First-principles data

Zn2NBr (space group Pna21)
functional: r2SCAN meta-GGA
Raman shift of the strongest line: 96 cm⁻¹
area percentage of the strongest Raman peak: 37
scattering efficiency of the strongest Raman line: 210 ×10⁻⁹ per cm per sr
combined scattering efficiency of all Raman-active modes: 560 ×10⁻⁹ per cm per sr
average ion-clamped dielectric constant: 4.84